Calculated properties

Calculations on YCu<sub>2</sub>Si<sub>2</sub> (space group I4/mmm, tetragonal) (spin-orbit: if heavy) with DFT (r2SCAN) yield a smallest principal value of the phonon-limited resistivity tensor at 300 K of 9.56 μΩ-cm, an electrical resistivity anisotropy ratio (max/min) of 1.05, a phonon contribution to the resistivity at 77 K from Ziman's formula with the r2SCAN functional and any spin-orbit coupling (SOC) correction of 1.24 μΩ-cm, a temperature coefficient of the phonon-limited resistivity at 300 K (r2SCAN, with any spin-orbit correction) of 0.389 % per K, a τ<sub>Drude</sub> (300 K, r2SCAN, SOC-corrected where applicable) of 19.1 fs and a ħω_p (r2SCAN, incl. any SOC correction) of 5.10 eV.